Calculated properties

Crystal; System; Method; Remark; Result
Te_Ge or Te_Si at the Si0.5Ge0.5/Si(111) interface; 1.95×10¹⁴ per cm²; DFT-HSE06; the alloy is an ordered stand-in; "ΔE vs. main interface site (Si site, Si interior) 0.05 eV; substitutional impurity energy in the second atomic plane of silicon, referenced to the principal interface site 0.00 eV; energy for Ge-site substitution in the Si0.5Ge0.5 interior with respect to the main interfacial site 0.12 eV"
Ge_Ga or Ge_In at the In0.5Ga0.5As/InP(001) interface; 1.43×10¹⁴ per cm²; DFT-r2SCAN; -; "energy for Ga-site substitution in the In0.5Ga0.5As interior with respect to the main interfacial site 0.01 eV; energy for In-site substitution in the In0.5Ga0.5As interior with respect to the main interfacial site -0.03 eV"